Task: estimate the HSE result for Sc3Hf2TaCo6 (Cmmm).
Answer: unit cell volume (Z = 2) 386.4 Å³

Task: estimate the GGA-PBEsol result for CsBH4 (F-43m, cubic).
Answer: volume of the unit cell 375.9 Å³ and number of formula units Z 4

Q: What does PET-MAD-S 1.6+D3(BJ) (machine-learned potential) give for Ag2HgSiSeTe3 (Cm, monoclinic)?
A: The volume of the conventional unit cell is 470.6 Å³ and the number of formula units Z is 2.

Q: What does GGA-PBE give for CsCl-type TmAu (Pm-3m, cubic)?
A: The volume of the conventional unit cell is 44.86 Å³, the number of formula units Z is 1 and the volume per atom is 22.43 Å³.

Task: estimate the PBE+D3(BJ) result for AlBAs2 (Amm2, orthorhombic).
Answer: volume of the unit cell (24 atoms) 423.7 Å³

Q: What does GGA-PBEsol give for NbC2 (P6/mmm)?
A: The cell volume V (Z = 1) is 26.35 Å³.

Q: What does MACE-MPA-0 (machine-learned potential) give for Co3Ni2 (R-3m, rhombohedral)?
A: The volume of the unit cell (hexagonal axes) is 163.7 Å³, the number of formula units Z is 3 and the volume per atom is 10.91 Å³.

Q: What does vdW-DF3-opt2 give for InGaY4N6 (Cm)?
A: The unit-cell volume is 380.0 Å³, the number of formula units Z is 2 and the volume per atom is 15.83 Å³.

Task: estimate the r²SCAN result for Y5S7 (C2/m).
Answer: volume of the conventional unit cell (Z = 2) 549.6 Å³

Q: What does r²SCAN give for Cd2SiS4 (I-4, tetragonal)?
A: The unit cell volume (Z = 2) is 324.9 Å³ and the volume per atom is 23.21 Å³.

Q: What does r²SCAN give for CdO (Fm-3m)?
A: The unit cell volume is 105.5 Å³ and the number of atoms in the cell is 8.

Q: What does GGA-PBE give for InAlO3 (Imma, orthorhombic)?
A: The conventional cell volume (20 atoms) is 206.1 Å³ and the volume per atom is 10.31 Å³.

Q: What does GGA-PBE give for KScSn2O6 (P4/mmm)?
A: The cell volume is 132.4 Å³, the number of atoms in the cell is 10 and the volume per atom is 13.24 Å³.

Q: What does r²SCAN give for Cu6Si (R-3m, rhombohedral)?
A: The unit cell volume (hexagonal axes) is 243.1 Å³ and the number of atoms in the cell is 21.

Task: estimate the PBE+D3(BJ) result for MgZnO2 (I-42d, tetragonal).
Answer: volume of the unit cell 193.9 Å³ and number of formula units Z 4

Task: estimate the r2SCAN+rVV10 result for NbAg (Pm-3m, cubic).
Answer: volume of the conventional unit cell 35.33 Å³ and number of atoms in the cell 2

Task: estimate the GGA-PBE result for orthorhombic NiGe (Pnma).
Answer: unit cell volume 109.6 Å³ and number of atoms in the cell 8

Q: What does r²SCAN give for Cu3VO6 (P-1, triclinic)?
A: The unit cell volume (20 atoms) is 212.8 Å³ and the volume per atom is 10.64 Å³.

Q: What does GGA-PBEsol give for wurtzite CdS (P6_3mc, hexagonal)?
A: The conventional cell volume (Z = 2) is 99.29 Å³ and the volume per atom is 24.82 Å³.

Task: estimate the WC result for inverse perovskite Lu3InN.
Answer: volume of the conventional unit cell (5 atoms) 98.82 Å³ and volume per atom 19.76 Å³

Q: What does LDA give for SiGa (F-43m, cubic) (remark: doubtful)?
A: The unit cell volume (Z = 4) is 168.9 Å³.

Task: estimate the LDA result for FeCoNi2 (Pmm2).
Answer: volume of the unit cell (Z = 1) 40.76 Å³

Q: What does HSE give for CuAgGa4As2S4 (C222, orthorhombic)?
A: The unit cell volume (24 atoms) is 509.8 Å³.

Q: What does GGA-PBEsol give for Mn (I4/mmm, tetragonal)?
A: The unit cell volume is 21.26 Å³ and the number of atoms in the cell is 2.

Task: estimate the PBEsol+D3(BJ) result for chalcopyrite CuGaTe2 (I-42d).
Answer: cell volume 413.7 Å³, number of atoms in the cell 16 and volume per atom 25.86 Å³

Q: What does LDA give for CaMgTl2Br3Cl3 (P1, triclinic) (remark: doubtful: the cells may differ in a second way, such as a distortion that only some of them made, so their differences needn't come from the stated change)?
A: The conventional cell volume (10 atoms) is 266.6 Å³.

Task: estimate the GGA-PBE result for In4GaAlAs6 (Cm, monoclinic).
Answer: cell volume V (24 atoms) 660.6 Å³ and volume per atom 27.53 Å³

Task: estimate the MACE-MPA-0 (machine-learned potential) result for Ni2PtMn (Pmmm).
Answer: volume of the conventional unit cell 51.65 Å³ and number of atoms in the cell 4

Task: estimate the r2SCAN+rVV10 result for 2H-WTe2.
Answer: unit cell volume 158.8 Å³ and number of atoms in the cell 6

Task: estimate the r2SCAN+rVV10 result for Ba8Sb4H2O (I4/mmm, tetragonal).
Answer: unit-cell volume (30 atoms) 1014 Å³

Q: What does MACE-MPA-0 (machine-learned potential) give for NiB (I4_1/amd, tetragonal)?
A: The cell volume V is 126.5 Å³ and the number of formula units Z is 8.

Task: estimate the optB88-vdW result for Au2AsPSe8 (P1, triclinic).
Answer: conventional cell volume 354.8 Å³ and number of atoms in the cell 12